Computed values

## TaTi2B [Cmcm]
DFT-r2SCAN results
unscreened plasma energy of free electrons: 3.17 eV
least unscreened plasma energy over polarisations: 2.16 eV
lowest plasmon: 20.12 eV
sunlight absorbed by an opaque piece: 43 %
daylight through a 10 nm film: 20 %
width of hyperbolic range: 0.00 eV

## La3Ga5TaO14 [P321]
DFT-r2SCAN results
unscreened plasma energy of free electrons: 1.22 eV
least unscreened plasma energy over polarisations: 0.22 eV
lowest plasmon: 1.27 eV
width of clear window above plasmon: 0.00 eV
sunlight absorbed by an opaque piece: 86 %
daylight through a 10 nm film: 95 %

## Ni8GeSi2 [Immm]
DFT-r2SCAN results
unscreened plasma energy of free electrons: 3.50 eV
least unscreened plasma energy over polarisations: 2.83 eV
lowest plasmon: 19.13 eV
plasmonic quality −ε1/ε2 at 633 nm: 0.58
sunlight absorbed by an opaque piece: 36 %
daylight through a 10 nm film: 30 %

## Ga2CoFe [I4/mmm]
DFT-r2SCAN results
unscreened plasma energy of free electrons: 2.99 eV
least unscreened plasma energy over polarisations: 2.93 eV
lowest plasmon: 18.43 eV
sunlight absorbed by an opaque piece: 47 %
daylight through a 10 nm film: 25 %
width of hyperbolic range: 0.00 eV

## AlInZn2Zr2 [P-6m2]
DFT-r2SCAN results
unscreened plasma energy of free electrons: 2.97 eV
least unscreened plasma energy over polarisations: 2.39 eV
lowest plasmon: 14.93 eV
sunlight absorbed by an opaque piece: 49 %
daylight through a 10 nm film: 28 %
width of hyperbolic range: 0.00 eV

## Cu2Pd9Nb [P4/mmm]
DFT-r2SCAN results
unscreened plasma energy of free electrons: 3.40 eV
least unscreened plasma energy over polarisations: 3.22 eV
lowest plasmon: 8.37 eV
plasmonic quality −ε1/ε2 at 633 nm: 0.33
sunlight absorbed by an opaque piece: 34 %
daylight through a 10 nm film: 18 %

## NiP4 [P21/c]
DFT-r2SCAN results
unscreened plasma energy of free electrons: 4.12 eV
least unscreened plasma energy over polarisations: 3.17 eV
sunlight absorbed by an opaque piece: 52 %
daylight through a 10 nm film: 39 %
width of hyperbolic range: 0.00 eV
mean interband ε2 from 800 to 2500 nm: 21

## Sn3Pt4La2Sb [P-4m2]
DFT-r2SCAN results
unscreened plasma energy of free electrons: 4.26 eV
least unscreened plasma energy over polarisations: 2.99 eV
lowest plasmon: 12.17 eV
plasmonic quality −ε1/ε2 at 633 nm: 0.23
sunlight absorbed by an opaque piece: 43 %
daylight through a 10 nm film: 34 %

## CrRh5Ir2 [I4/mmm]
DFT-r2SCAN results
unscreened plasma energy of free electrons: 7.16 eV
least unscreened plasma energy over polarisations: 6.61 eV
lowest plasmon: 9.04 eV
plasmonic quality −ε1/ε2 at 633 nm: 0.62
sunlight absorbed by an opaque piece: 22 %
daylight through a 10 nm film: 9 %

## SnGa4Zn [P6/mmm]
DFT-r2SCAN results
unscreened plasma energy of free electrons: 8.96 eV
least unscreened plasma energy over polarisations: 6.70 eV
lowest plasmon: 13.40 eV
plasmonic quality −ε1/ε2 at 633 nm: 2.6
sunlight absorbed by an opaque piece: 10 %
daylight through a 10 nm film: 11 %

## InZn4Ba5 [P4/mmm]
DFT-r2SCAN results
unscreened plasma energy of free electrons: 4.19 eV
least unscreened plasma energy over polarisations: 3.77 eV
lowest plasmon: 3.56 eV
width of clear window above plasmon: 0.00 eV
plasmonic quality −ε1/ε2 at 633 nm: 0.39
sunlight absorbed by an opaque piece: 35 %

## ScRh2In [P4/mmm]
DFT-r2SCAN results
unscreened plasma energy of free electrons: 2.53 eV
least unscreened plasma energy over polarisations: 2.29 eV
lowest plasmon: 12.42 eV
interband onset: 0.41 eV
sunlight absorbed by an opaque piece: 44 %
daylight through a 10 nm film: 22 %

## PdAs4 [P21/c]
DFT-r2SCAN results
unscreened plasma energy of free electrons: 4.06 eV
least unscreened plasma energy over polarisations: 3.57 eV
lowest plasmon: 18.33 eV
sunlight absorbed by an opaque piece: 51 %
daylight through a 10 nm film: 30 %
width of hyperbolic range: 0.00 eV

## IrNbTa2 [Fm-3m]
DFT-r2SCAN results
unscreened plasma energy of free electrons: 3.38 eV
lowest plasmon: 15.23 eV
plasmonic quality −ε1/ε2 at 633 nm: 0.19
sunlight absorbed by an opaque piece: 35 %
daylight through a 10 nm film: 12 %
mean interband ε2 from 800 to 2500 nm: 53

## AuV7 [I4/mmm]
DFT-r2SCAN results
unscreened plasma energy of free electrons: 3.95 eV
least unscreened plasma energy over polarisations: 3.86 eV
lowest plasmon: 14.71 eV
plasmonic quality −ε1/ε2 at 633 nm: 0.22
sunlight absorbed by an opaque piece: 35 %
daylight through a 10 nm film: 20 %

## Pt3Pd4Nb4 [C2/m]
DFT-r2SCAN results
unscreened plasma energy of free electrons: 4.80 eV
least unscreened plasma energy over polarisations: 2.20 eV
lowest plasmon: 11.56 eV
plasmonic quality −ε1/ε2 at 633 nm: 0.04
sunlight absorbed by an opaque piece: 38 %
daylight through a 10 nm film: 20 %